Computed values

V2O3F (space group Amm2), at 600 K | r2SCAN+U | a-axis phonon thermal conductivity κ<sub>ph</sub>: 11 W m⁻¹ K⁻¹ | phonon thermal conductivity along b: 8.1 W m⁻¹ K⁻¹ | lattice part of the thermal conductivity along c: 4.2 W m⁻¹ K⁻¹
LaCrOS<sub>2</sub> (space group Pnma, orthorhombic), T = 300 K | r2SCAN meta-GGA | a-axis phonon thermal conductivity κ<sub>ph</sub>: 5.2 W m⁻¹ K⁻¹ | phonon thermal conductivity along b: 12 W m⁻¹ K⁻¹ | lattice part of the thermal conductivity along c: 4.1 W m⁻¹ K⁻¹
RbSm<sub>2</sub>CuS<sub>4</sub> (space group Cmcm, orthorhombic), T = 300 K | r2SCAN meta-GGA | a-axis phonon thermal conductivity κ<sub>ph</sub>: 3.8 W m⁻¹ K⁻¹ | phonon thermal conductivity along b: 2.1 W m⁻¹ K⁻¹ | lattice part of the thermal conductivity along c: 2.2 W m⁻¹ K⁻¹
Rb<sub>3</sub>MnO<sub>3</sub> (space group P2<sub>1</sub>/c, monoclinic), T = 300 K | r2SCAN+U | κ<sub>lat</sub>: 1.0 W m⁻¹ K⁻¹ | κ<sub>L</sub> (isotopically pure): 1.0 W m⁻¹ K⁻¹ | phonon thermal conductivity for a grain size of 100 nm: 0.89 W m⁻¹ K⁻¹ | lattice heat diffusivity: 0.58 mm²/s | volumetric heat capacity at constant volume: 1.80 MJ/(m³ K) | anharmonic linewidth/frequency (heat-capacity-weighted, %): 4.4
Cu<sub>2</sub>SiTe<sub>3</sub> (space group Cc, monoclinic), T = 300 K | r2SCAN+rVV10 | κ<sub>lat</sub>: 7.0 W m⁻¹ K⁻¹ | κ<sub>L</sub> (isotopically pure): 7.1 W m⁻¹ K⁻¹ | phonon thermal conductivity for a grain size of 100 nm: 3.1 W m⁻¹ K⁻¹ | lattice heat diffusivity: 4.6 mm²/s | volumetric heat capacity at constant volume: 1.53 MJ/(m³ K) | anharmonic linewidth/frequency (heat-capacity-weighted, %): 1.2
CuSbS<sub>3</sub> (space group R-3, rhombohedral), T = 300 K | r2SCAN+rVV10 | κ<sub>lat</sub>: 12 W m⁻¹ K⁻¹ | κ<sub>L</sub> (isotopically pure): 13 W m⁻¹ K⁻¹ | phonon thermal conductivity for a grain size of 100 nm: 5.6 W m⁻¹ K⁻¹ | lattice heat diffusivity: 6.9 mm²/s | volumetric heat capacity at constant volume: 1.81 MJ/(m³ K) | anharmonic linewidth/frequency (heat-capacity-weighted, %): 1.2
Ba3In2As4 (space group C2/c), at 600 K | r2SCAN+rVV10 | a-axis phonon thermal conductivity κ<sub>ph</sub>: 0.65 W m⁻¹ K⁻¹ | phonon thermal conductivity along b: 0.65 W m⁻¹ K⁻¹ | lattice part of the thermal conductivity along c: 0.52 W m⁻¹ K⁻¹
Mn<sub>2</sub>Ga<sub>2</sub>Se<sub>5</sub> (space group P-3m1, trigonal), T = 600 K | r2SCAN+rVV10 | a-axis phonon thermal conductivity κ<sub>ph</sub>: 1.9 W m⁻¹ K⁻¹ | phonon thermal conductivity along b: 1.9 W m⁻¹ K⁻¹
TiNF (space group Pmmn, orthorhombic), T = 300 K | r2SCAN+rVV10 | a-axis phonon thermal conductivity κ<sub>ph</sub>: 18 W m⁻¹ K⁻¹ | phonon thermal conductivity along b: 11 W m⁻¹ K⁻¹ | lattice part of the thermal conductivity along c: 2.7 W m⁻¹ K⁻¹
BaSrMnS<sub>3</sub> (space group Pnma, orthorhombic), T = 600 K | r2SCAN+rVV10 | κ<sub>lat</sub>: 1.3 W m⁻¹ K⁻¹ | κ<sub>L</sub> (isotopically pure): 1.3 W m⁻¹ K⁻¹ | phonon thermal conductivity for a grain size of 100 nm: 1.1 W m⁻¹ K⁻¹ | lattice heat diffusivity: 0.81 mm²/s | volumetric heat capacity at constant volume: 1.61 MJ/(m³ K) | anharmonic linewidth/frequency (heat-capacity-weighted, %): 3.9
SrYCuS<sub>3</sub> (space group Pnma, orthorhombic), T = 600 K | r2SCAN meta-GGA | κ<sub>lat</sub>: 1.2 W m⁻¹ K⁻¹ | κ<sub>L</sub> (isotopically pure): 1.2 W m⁻¹ K⁻¹ | phonon thermal conductivity for a grain size of 100 nm: 1.1 W m⁻¹ K⁻¹ | lattice heat diffusivity: 0.66 mm²/s | volumetric heat capacity at constant volume: 1.86 MJ/(m³ K) | anharmonic linewidth/frequency (heat-capacity-weighted, %): 4.7
RbErZnTe3 (space group Cmcm), at 300 K | r2SCAN+rVV10 | κ<sub>lat</sub>: 1.2 W m⁻¹ K⁻¹ | κ<sub>L</sub> (isotopically pure): 1.2 W m⁻¹ K⁻¹ | phonon thermal conductivity for a grain size of 100 nm: 0.97 W m⁻¹ K⁻¹ | lattice heat diffusivity: 0.99 mm²/s | volumetric heat capacity at constant volume: 1.22 MJ/(m³ K) | anharmonic linewidth/frequency (heat-capacity-weighted, %): 2.2
terbium tantalate (space group P2/c, monoclinic), at 600 kelvin | r2SCAN meta-GGA | a-axis phonon thermal conductivity κ<sub>ph</sub>: 4.2 W m⁻¹ K⁻¹ | phonon thermal conductivity along b: 2.9 W m⁻¹ K⁻¹ | lattice part of the thermal conductivity along c: 4.2 W m⁻¹ K⁻¹
Mn<sub>2</sub>CoGa (space group Imm2, orthorhombic), T = 300 K | r2SCAN meta-GGA (remark: metallic, and in good metals electrons carry most of the heat; the lattice part leaves out scattering by electrons, so may be too high) | a-axis phonon thermal conductivity κ<sub>ph</sub>: 17 W m⁻¹ K⁻¹ | phonon thermal conductivity along b: 15 W m⁻¹ K⁻¹ | lattice part of the thermal conductivity along c: 13 W m⁻¹ K⁻¹
Ga<sub>2</sub>Te<sub>5</sub> (space group C2/m, monoclinic), T = 600 K | r2SCAN+rVV10 | a-axis phonon thermal conductivity κ<sub>ph</sub>: 0.41 W m⁻¹ K⁻¹ | phonon thermal conductivity along b: 2.7 W m⁻¹ K⁻¹ | lattice part of the thermal conductivity along c: 0.56 W m⁻¹ K⁻¹
Dy2S3 (space group Pnma), at 600 K | r2SCAN meta-GGA | a-axis phonon thermal conductivity κ<sub>ph</sub>: 1.5 W m⁻¹ K⁻¹ | phonon thermal conductivity along b: 2.2 W m⁻¹ K⁻¹ | lattice part of the thermal conductivity along c: 1.5 W m⁻¹ K⁻¹